Simulation summary

Formula	Space group	Functional	Remark	E_f [eV atom⁻¹]
V2MoS2Se4	P3m1	vdW-DF-cx	doubtful: it includes the strain energy of another functional's geometry	-0.89
Mg4Pt2Zn	R-3m	DFT-r2SCAN	-	-0.64